Computed values

[r2SCAN+rVV10] ScAg3GaBi3 (P63/mmc): density = 9.25 g/cm^3, E_compound − E_competing phases = 244 meV/atom, cohesive energy Ec = 3.04 eV atom⁻¹, density of states at the Fermi energy = 0.45 per eV per atom
[r2SCAN+SOC] In5P4As (R-3m), (11-20) surface, 7.7 Å film (remark: doubtful: it includes the strain energy of another functional's geometry): surface energy σ = 0.64 J/m2
[r²SCAN] Th3P4-type La3Se4, barium replacing lanthanum, 1 of 12 replaced: length of lattice vector a = 9.156 Å, average bond length at the dopant site (8 nearest neighbors) = 3.261 Å, atomic volume change ΔΩ/Ω0 = 1.672 %
[r²SCAN] FeV2S4 (#12): Drude plasma frequency = 0.78 eV, rms Fermi velocity ⟨v_F²⟩^(1/2) = 1.75 ×10⁵ m/s, product of resistivity and mean free path = 156 ×10⁻¹⁶ Ω m², minimum plasma frequency = 0.39 eV, maximum plasma frequency = 1.18 eV, electrical resistivity times electron mean free path (ρ·λ) for transport along the best axis = 73.4 ×10⁻¹⁶ Ω m²